Simulation summary

According to r²SCAN+U, MnO(SeO4) (space group C2/c) has a C_v(50 K) of 14.0 J/(mol K), a C_v(100 K) of 45.5 J/(mol K), a C_v(200 K) of 94.5 J/(mol K), a C_v(298 K) of 123.2 J/(mol K), a C_v(600 K) of 156.8 J/(mol K) and a C_v(1000 K) of 168.0 J/(mol K).
According to PBEsol+DMFT, NbTaInC (space group P-3m1) has an electronic specific-heat coefficient γ of 4.000 mJ/(mol K²).
According to r2SCAN, Ru2B3 (space group P63/mmc) has a C_v(50 K) of 5.0 J/(mol K), a C_v(100 K) of 23.5 J/(mol K), a C_v(200 K) of 59.5 J/(mol K), a C_v(298 K) of 83.5 J/(mol K), a C_v(600 K) of 111.5 J/(mol K) and a C_v(1000 K) of 119.5 J/(mol K).
At the r²SCAN+rVV10 level, Bi2Po3 (space group R-3m) shows a formation energy relative to the convex hull of 0.0 meV atom⁻¹, a cohesive energy of 2.65 eV atom⁻¹, a density of states at the Fermi energy of 0.002 per eV per atom, a band value of the electronic specific heat coefficient of 0.020 mJ/(mol K²), a volumetric mass density of 9.43 g/cm³ and a formation enthalpy with spin-orbit coupling of -0.074 eV atom⁻¹.
At the r2SCAN level, HoPdGa2 (space group Cmcm) shows a formation energy relative to the convex hull of 0.0 meV atom⁻¹, a density of states at the Fermi energy of 0.37 per eV per atom, a band value of the electronic specific heat coefficient of 3.52 mJ/(mol K²) and a volumetric mass density of 9.45 g/cm³.
According to a learned potential, harmonic, at constant volume, without any electrons' part, on a structure that the potential relaxed and DFT didn't, RbInTe (space group Cmcm) has a harmonic heat capacity at 298 K by a learned potential of 73.5 J/(mol K).
At the r2SCAN level, Er3Cu3Sb4 (space group I-43d) shows a C_v(50 K) of 104 J/(mol K), a C_v(100 K) of 189 J/(mol K), a C_v(200 K) of 231 J/(mol K), a C_v(298 K) of 241 J/(mol K), a C_v(600 K) of 247 J/(mol K) and a C_v(1000 K) of 249 J/(mol K).
At the r2SCAN level, VNi2Ir (space group I-4m2) shows a formation energy relative to the convex hull of 1 meV atom⁻¹, a cohesive energy of 5.61 eV atom⁻¹, a density of states at the Fermi energy of 0.75 per eV per atom, a band value of the electronic specific heat coefficient of 7.04 mJ/(mol K²), a volumetric mass density of 12.5 g/cm³ and a formation enthalpy with spin-orbit coupling of -0.337 eV atom⁻¹.